LiMnBi [No. 129] / r2SCAN / magnetic moment 0.00 μB per atom
ZrTiAs2 [No. 164] / PET-OMat-S (machine-learned potential) / elastic constant C44 44.48 GPa / Poisson's ratio (Hill average) 0.327 / longitudinal speed of sound in a polycrystal 5.147 km/s / transverse speed of sound in a polycrystal 2.612 km/s / elastic Debye temperature 325.9 K